r2SCAN+U gives FeNa₂TeO₆ [R3, #146] a magnetisation of 0.38 T.
r²SCAN gives NiCoTe6 [R-3] a net magnetic moment of 0.0 μB/atom.
SevenNet-0 (machine-learned potential) predicts that TiO2-II [Pbcn] (-1.2% uniaxial strain along [010]) has an energy relative to the unstrained cell of 0.806 meV/atom and a uniaxial stress, positive in tension of -2.036 GPa.
r2SCAN+rVV10 shifted to the HSE06 gap gives CsCaI2Br [P4/mmm] a refractive index at long wavelengths of 1.81, an electronic permittivity of 3.27, a refractive index at 589 nm of 1.85, a birefringence at long wavelengths of 0.026, a birefringence at 589 nm of 0.031 and a Abbe number of 28.